First-principles data

GGA-PBE gives trigonal SnGe₂S₃ (P3̄m1) a cell volume V of 129.3 Å³ and a number of formula units Z of 1.

LDA predicts that rock-salt CaO (Fm-3m) has a cell volume V (8 atoms) of 105.2 Å³.

PET-OMat-S (machine-learned potential) gives monoclinic BaP₃ (C2/m) a cell volume V of 406.9 Å³ and a number of formula units Z of 4.

r²SCAN predicts that tetragonal FeNi₃ (I4/mmm) has a cell volume V (Z = 2) of 86.72 Å³.

r²SCAN predicts that AlB2-type scandium diboride (P6/mmm) has a cell volume V (3 atoms) of 30.15 Å³.

revPBE gives Pt (Im-3m) a cell volume V (2 atoms) of 31.98 Å³.

r²SCAN gives NbCoSn half-Heusler a cell volume V of 208.6 Å³ and a number of atoms in the cell of 12.

MS2 gives orthorhombic CsErZnTe₃ (Cmcm) a cell volume V of 857.8 Å³ and a number of formula units Z of 4.

HSE06 predicts that MgHfZn (P4/nmm) has a cell volume V of 117.6 Å³ and a number of atoms in the cell of 6.

LDA gives hexagonal Sc₂Al (P6₃/mmc) a cell volume V (6 atoms) of 119.4 Å³.

r2SCAN+rVV10 gives rhombohedral Ag₃SbSe₃ (R3c) a cell volume V (hexagonal axes) of 1010 Å³ and a number of atoms in the cell of 42.

SevenNet-0 (machine-learned potential) gives elemental silver a cell volume V (4 atoms) of 72.37 Å³.

r2SCAN+rVV10 gives CoSnPb (P4/mbm) a cell volume V (12 atoms) of 229.2 Å³.

GGA-PBEsol predicts that full-Heusler TiNi₂In has a cell volume V of 219.9 Å³, a number of formula units Z of 4 and a volume per atom of 13.75 Å³.

r²SCAN gives orthorhombic Hf₅Sn₂ (Cmcm) a cell volume V of 627.5 Å³, a number of formula units Z of 4 and a volume per atom of 22.41 Å³.

PBEsol+D3 gives trigonal Mg₂Cd₄S₃Se₃ (P3m1) a cell volume V of 299.7 Å³, a number of formula units Z of 1 and a volume per atom of 24.98 Å³.

r²SCAN gives tetragonal La₂CuGa₄Al₃ (P4̄m2) a cell volume V (Z = 1) of 199.0 Å³ and a volume per atom of 19.90 Å³.

LDA predicts that orthorhombic AuCoSn₂ (Imm2) has a cell volume V of 297.5 Å³, a number of atoms in the cell of 16 and a volume per atom of 18.59 Å³.

BEEF-vdW predicts that monoclinic Sc₆AsPS₄ (C2/m) has a cell volume V (24 atoms) of 445.9 Å³.

GFN1-xTB (tight binding) predicts that tetragonal SnSi₂ (I4/mmm) has a cell volume V of 100.4 Å³ and a number of atoms in the cell of 6.

PET-OMat-S (machine-learned potential) gives orthorhombic zinc germanium nitride (Ima2) a cell volume V (Z = 4) of 221.6 Å³.

r²SCAN predicts that cubic Ca₂SnZrO₆ (Fm3̄m) has a cell volume V of 536.4 Å³ and a number of formula units Z of 4.

PET-MAD-S 1.6 (machine-learned potential) predicts that tetragonal NaAgBr₂ (P4/mmm) has a cell volume V (Z = 1) of 100.3 Å³.

GGA-PBE predicts that cubic SnSi₇ (P4̄3m) has a cell volume V (8 atoms) of 176.7 Å³ and a volume per atom of 22.09 Å³.